| Formula | Space group | Case | Method | Lattice thermal conductivity within one 100 nm grain (a) [W/(m K)] | Lattice thermal conductivity within one 100 nm grain (b) [W/(m K)] | Lattice thermal conductivity within one 100 nm grain (c) [W/(m K)] |
|---|---|---|---|---|---|---|
| CdGa4Sb4Se | R3m | at 600 K | r2SCAN+rVV10 | 3.4 | 3.4 | 1.6 |